Calculations on VNi₅Cu₂ [#139] with r²SCAN yield an electronic density of states near the Fermi level (within about 0.2 eV) of 0.672 states/eV per atom. Calculations on TlTe2 [Cmcm] with HSE yield a computed VBM–CBM gap of 0.0 eV. Calculations on FeAl₆Ge₂(101̄0) [#189] (5.8 Å film) with WC (remark: doubtful: it includes the strain energy of another functional's geometry) yield a surface energy γ of 0.9 J m⁻². Calculations on Cr replacing La in a-La₄₀O₆₀ (mean over sites) with HSE (remark: this method failed its lab check; a learned potential made the glass) yield an ε(0/−) − E_v of 3.16 eV and an E_c − ε(0/−) of 1.60 eV. With HSE, we obtain for the (100) surface of Mg2CdZn2Te5 [I-4m2] (ending in Mg2CdZn2Te5 over Mg2CdZn2Te5, from the bulk band edges) a surface electron affinity (EA) of 3.5 eV. With r²SCAN, we obtain for ScNiIn₂ [#63] a real permittivity ε′ at 633 nm of -0.12 and an imaginary dielectric function ε_2(633 nm) of 18. Calculations on Zr₃TiSb₂As₂ [#156] with r²SCAN yield a bulk elastic modulus of 113 GPa. Calculations on B3 BeTe with r²SCAN yield a temperature derivative of the energy gap near 300 K at constant lattice parameters, from r2SCAN lattice dynamics of -0.298 meV/K. With r2SCAN+rVV10 with HSE06 band edges, we obtain for a ruthenium monosilicide (110)/AlGaAs₂ (100) [zincblende (110)] heterostructure a valence band offset E_v(RuSi) − E_v(AlGaAs₂) of 0.71 eV and a conduction band offset E_c(RuSi) − E_c(AlGaAs₂) of -0.34 eV. With r²SCAN, we obtain for Ca₂Ni₄PtGe₃ [#115] a N(E_F) with SOC of 0.76 per eV per atom. With r²SCAN, we obtain for BiRuSe [#14] (at 300 K) a Λ_median of heat-carrying phonons of 120 nm, a median speed of heat-carrying phonons of 2.4 km s⁻¹ and a thermal-conductivity-weighted median phonon lifetime of 43 ps. With r2SCAN with HSE06 band edges, we obtain for C replacing O in wurtzite ZnO a no. of unpaired e⁻ (charge +4) of 0.00, a no. of unpaired e⁻ (charge +3) of 1, a no. of unpaired e⁻ (charge +2) of 0.00, a no. of unpaired e⁻ (charge +1) of 3, a no. of unpaired e⁻ (charge 0) of 2 and a no. of unpaired e⁻ (charge -1) of 1. With r2SCAN with HSE06 band edges, we obtain for N on O's site in LaY3O6 [C2] (site 4c at 0.16 0.41 0.02, in the growth that favours it most) (remark: further charges may be stable) an E_form at the VBM (q = +2) of -1.31 eV, an E_form at the VBM (q = 0) of 2.00 eV and an E_form at the VBM (q = -1) of 4.29 eV. With r²SCAN, we obtain for the Ni 2p XPS peak of Co₃NiSi₈ [#221] (reference: NiAl, in space group 221) a binding energy relative to the Fermi level of 853.84 eV, a XPS chemical shift of 1.04 eV, a ΔBE (initial-state contribution) of 0.86 eV and a core-hole screening contribution to the binding energy shift of 0.18 eV. With r2SCAN+rVV10, we obtain for the (010) surface of Sr3Se2S [Immm] (ending in Sr3Se2S over Sr3Se2S) an average surface stress (f_xx + f_yy)/2 (positive in tension) of 0.8 N/m. Calculations on Ti₂PdNi₃Al₂ [#115] with HSE yield a lowest optical phonon frequency at Γ (imaginary shown as negative) of -46.98 cm-1. With r2SCAN+rVV10, we obtain for KCu₂RuBr₈ [#2] a computed smallest direct band-gap energy E_g,dir of 0.12 eV. Calculations on Zr₂Hf₃Ir [#166] with r²SCAN yield a lowest optical phonon frequency at Γ (imaginary shown as negative) of 52.00 cm-1. Calculations on beta-Ag2Te [P21/c] with PBE0 yield a computed VBM–CBM gap of 0.5 eV. As measured, Ag2Te (P21/c) has a band gap of 0.06 eV. With r²SCAN, we obtain for Gd₃SbO₃ [#12] an electron effective mass m* of 2.50 m_0. Calculations on Rb₂Sn₃Br₈ [#12] with r2SCAN+rVV10 shifted to the HSE06 gap yield a long-wavelength refractive index of 2.01, an electronic dielectric constant of 4.05, an index of refraction at 589 nm of 2.11, a long-wavelength refractive-index anisotropy of 0.029, a birefringence Δn at 589 nm of 0.034 and an Abbe number V_d of 13. With HSE, we obtain for MgNi₄O₅(O₂)₂(010) [#13] (top layer 2 O, then 2 O and Mg, from the bulk band edges) a valence band maximum below the vacuum level of 7.1 eV. Calculations on a neutral O self-interstitial in CuPbAsO₄ [#2] (28-atom cell) with GGA-PBEsol yield a M_tot per cell of 2 μB and a highest spin moment of any atom of 0.528 μB. Calculations on a neutral Mg-on-Ni antisite (site 4 of 4) in MgZr₃Ni₈ [#8] (36-atom cell, from the pure elements) with PET-OMat-S (machine-learned potential) yield a formation energy E_f of 1.3 eV.